Task: estimate the PBE result for AlN8Sc7 in #12.
Answer: unit-cell volume 356.4 Å³, number of formula units Z 2 and volume per atom 11.14 Å³

Q: What does r2SCAN+rVV10+SOC give for GaMg4Pt2Si in #187?
A: The cell volume V (8 atoms) is 136.6 Å³.

Task: estimate the r2SCAN+rVV10 result for Ba2Cu3O4Cl2 in I4/mmm.
Answer: conventional cell volume 416.2 Å³, number of atoms in the cell 22 and volume per atom 18.92 Å³

Q: What does SG4 give for Bi2O6Te in #64?
A: The conventional cell volume (36 atoms) is 481.6 Å³.

Task: estimate the HSE06 result for FrI4K3 in #65.
Answer: unit cell volume 801.1 Å³, number of atoms in the cell 16 and volume per atom 50.07 Å³

Task: estimate the r2SCAN+rVV10 result for C3Mo2Zr2 in #166.
Answer: unit cell volume (hexagonal axes) 266.0 Å³, number of formula units Z 3 and volume per atom 12.67 Å³

Q: What does PBEsol give for C4Mo2TaV in #166?
A: The unit-cell volume (hexagonal axes) is 240.3 Å³, the number of formula units Z is 3 and the volume per atom is 10.01 Å³.

Q: What does r2SCAN+rVV10 give for Sb3Zr5 in #62?
A: The unit cell volume (32 atoms) is 722.6 Å³.

Q: What does optPBE-vdW give for BiO2TeY in #11?
A: The unit cell volume (10 atoms) is 218.6 Å³.

Task: estimate the rigid-ion Morse (force field) result for tetragonal perovskite O3SnSr.
Answer: cell volume (20 atoms) 267.6 Å³ and volume per atom 13.38 Å³

Task: estimate the SevenNet-0 (machine-learned potential) result for NbSi4Ti in #38.
Answer: unit cell volume (Z = 2) 178.0 Å³

Task: estimate the SevenNet-0 (machine-learned potential) result for B2 YZn.
Answer: conventional cell volume 45.94 Å³ and number of atoms in the cell 2